Y6Mg23C (Fm-3m) was studied in DFT-r2SCAN, where its theoretical band gap equals 0.0 eV. scandium(III) telluride (R-3c) was studied in r²SCAN+rVV10, where its shear modulus equals 27 GPa and its Young's modulus equals 69 GPa. amorphous Sn73Al15Ga12 oxide was studied in r²SCAN+rVV10 (remark: a learned potential made the glass), where its density equals 6.134 g/cm³, its Young's modulus equals 128.867 GPa, its mean coordination of the cations equals 5.638, its mean bond length equals 2.024 Å and its formation energy equals -1.950 eV/atom. Ni2MnFe3(PO4)6 (R3) was studied in r²SCAN+U, where its site moments (Mn) equals 2.58 μB. alpha-quartz germanium dioxide (P3_121) was studied in DFT-r2SCAN, where its compliances at 0 K (S11 + S12) equals 13.6 1/TPa, its compliances at 0 K (S13) equals -3.08 1/TPa and its compliances at 0 K (S33) equals 10.6 1/TPa. Within GW (G0W0 from r²SCAN), SrCaMgSi2O7 (P21) (start: r²SCAN) is found to have a theoretical band gap of 7.7 eV. MgH2Se2O8 (P21/c) was studied in r²SCAN shifted to the HSE06 gap, where its refractive index at 589 nm (at 5° from c) equals 1.64, its refractive index at 589 nm (along b) equals 1.65 and its refractive index at 589 nm (nearly perpendicular to the bc plane) equals 1.68. BaMgO2 (P3_121) was studied in r²SCAN+SOC, where its valence spin splitting equals 14 meV, its valence spin splitting coefficient α equals 0.07 eV Å and its conduction spin splitting equals 0.00 meV.